{"formula": "CrMnNiGa", "sg": "F-43m", "xc": "r²SCAN", "magnetisation μ_0M [T]": 0.35, "spin polarization at the Fermi level [%]": -29}
{"formula": "monoclinic Pd4Pt3Cu2", "sg": "C2/m", "xc": "r²SCAN", "optical dielectric constant (real part, 633 nm)": -18, "ε″(633 nm)": 20}
{"formula": "ScNiGa2 contact on diamond(100)", "xc": "r2SCAN with HSE06 band edges", "remark": "this method failed its lab check", "electron injection barrier [eV]": 3.94, "hole injection barrier [eV]": 1.36}
{"formula": "orthorhombic RbZnNpTe3", "sg": "Cmcm", "xc": "r2SCAN+rVV10", "calculated minimum direct energy gap [eV]": 0.82}